Calculated properties

We ran r2SCAN+rVV10 on the Si$_2$Se(010) surface (space group Cmcm) and found that its surface ionization energy is 4.81 eV. When the (110) surface of rutile MgF2 (space group P42/mnm) (13.1 Å film) is calculated with PBEsol, the surface ionization energy is 8.93 eV. When the indium orthovanadate-V(001) surface (O termination above O, from the bulk band edges) is calculated with HSE06, the surface ionization energy is 9.20 eV. We ran r2SCAN on the (111) surface of wolframite-type GaTaO4 (space group P2/c) (ending in O over O and O, from the bulk band edges) and found that its surface ionization energy is 7.94 eV. When the MgCdZnTe$_3$(100) surface (space group Imm2) (8.9 Å thin film) is calculated with v2-sregTM, the surface ionization energy is 5.57 eV. When the YCuS$_2$(001) surface (space group Pnma) (Cu termination above half a plane of S and 2 Y, from the bulk band edges) is calculated with r2SCAN, the surface ionization energy is 5.52 eV. When the SmSI(0001) surface (space group R-3m) (I termination above Sm, from the bulk band edges) is calculated with HSE06 (remark: 4f levels left out), the surface ionization energy is 6.70 eV. We ran r2SCAN+rVV10 on the Zn$_3$Te$_2$Se(010) surface (space group Cc) (Zn$_2$TeSe termination above Zn, from the bulk band edges) and found that its surface ionization energy is 5.48 eV. When the CaMn(BO$_3$)$_2$(10-11) surface (space group R-3) (O termination above half a plane of Ca and B, from the bulk band edges) is calculated with r2SCAN+U, the surface ionization energy is 6.96 eV. When the CdS$_2$O$_3$·2H$_2$O(100) surface (space group P2$_1$/c) is calculated with r2SCAN+rVV10, the surface ionization energy is 7.11 eV. When the Rb$_2$LiDyBr$_6$(100) surface (space group Fm-3m) (half a plane of Rb$_2$Br$_2$ termination above LiDyBr$_4$, from the bulk band edges) is calculated with HSE06 (remark: 4f levels left out), the surface ionization energy is 6.66 eV. When the Ca$_3$Ge$_2$P$_4$(10-1) surface (space group P2$_1$/c) (Ge termination above GeP, from the bulk band edges) is calculated with HSE06, the surface ionization energy is 4.39 eV. We ran HSE06 on the BaMoOF$_4$(001) surface (space group Pbcm) (F termination above BaMoF$_2$, from the bulk band edges) and found that its surface ionization energy is 5.58 eV. When the Sr$_2$ZnO$_3$(100) surface (space group Pnma) (O termination above Sr, from the bulk band edges) is calculated with HSE06, the surface ionization energy is 5.64 eV. When the Ca$_3$As$_2$O$_6$(10-11) surface (space group R-3) is calculated with r2SCAN, the surface ionization energy is 5.57 eV. When the CdZnO$_2$(010) surface (space group Cmc2$_1$) (12.6 Å thin film) is calculated with HSE12, the surface ionization energy is 6.34 eV. When the CaZnO$_2$(110) surface (space group Pna2$_1$) (ZnO termination above ZnO, from the bulk band edges) is calculated with HSE06, the surface ionization energy is 7.49 eV. When the K$_4$Ti$_3$S$_{14}$(11-1) surface (space group C2/c) (K termination above S, from the bulk band edges) is calculated with HSE06, the surface ionization energy is 4.34 eV. When the Mg$_2$TeSe(11-3) surface (space group Cm) (Mg$_2$TeSe termination above Mg$_2$TeSe, from the bulk band edges) is calculated with HSE06, the surface ionization energy is 6.26 eV. We ran r2SCAN on the La$_6$IrO$_{12}$(0001) surface (space group R-3) and found that its surface ionization energy is 5.05 eV. When the (100) surface of Lu2Ge2O7 (space group Pnma) is calculated with r2SCAN, the surface ionization energy is 7.11 eV. We ran r2SCAN on the NaLiZnO$_2$(100) surface (space group C2/m) (21.1 Å thin film) and found that its surface ionization energy is 4.16 eV. When the (010) facet of SiO(SeO$_3$) (space group Pna2$_1$) is calculated with r2SCAN+rVV10, the surface ionization energy is 7.85 eV. When the double perovskite bismuth nickel manganese oxide(001) surface (space group P2$_1$/c) (BiO termination above O, from the bulk band edges) is calculated with r2SCAN+U, the surface ionization energy is 5.05 eV. When the (100) facet of Cu$_2$GeS$_3$ (copper germanium sulphide) (space group Imm2) (3.7 Å thin film) is calculated with r2SCAN, the surface ionization energy is 5.04 eV. We ran r2SCAN on the (20-1) facet of Ca$_3$Ga$_2$Ge$_4$O$_{14}$ (calcium gallogermanate) (space group C2) (O termination above Ca and O, from the bulk band edges) and found that its surface ionization energy is 6.62 eV. We ran HSE06 on the (101) surface of TiSn2O6 (space group P42/mnm) (ending in O over Ti, from the bulk band edges) and found that its surface ionization energy is 8.61 eV. We ran r2SCAN on the CuSnIrS$_4$(101) surface (space group Imma) (Cu termination above 2 S, from the bulk band edges) and found that its surface ionization energy is 6.05 eV. We ran HSE06 on the CaB$_3$O$_3$(OH)$_5$·H$_2$O(001) surface (space group P-1) (H termination above H and O$_3$H$_2$, from the bulk band edges) and found that its surface ionization energy is 7.78 eV. When the (311) surface of ZnCr2O4 (space group Fd-3m) (ending in half a plane of Cr over 3 O, from the bulk band edges) is calculated with r2SCAN+U, the surface ionization energy is 5.88 eV. When the (101) surface of AgMg2AlS4 (space group I-42m) (ending in half a plane of Ag over S, from the bulk band edges) is calculated with HSE06, the surface ionization energy is 6.67 eV. When the Ag$_2$Ga$_2$Te$_3$Se(11-1) surface (space group C2) (Se termination above AgGa, from the bulk band edges) is calculated with HSE06, the surface ionization energy is 5.53 eV.